First-principles data

orthorhombic Au2GaPd (Fmmm) by PBEsol => density of states within about 0.4 eV of the Fermi level 0.327 states/eV per atom, shear modulus (Hill average) 28.88 GPa, Young's modulus (Hill average) 81.69 GPa, Poisson's ratio (Hill average) 0.414, longitudinal speed of sound in a polycrystal 3.640 km/s, transverse speed of sound in a polycrystal 1.392 km/s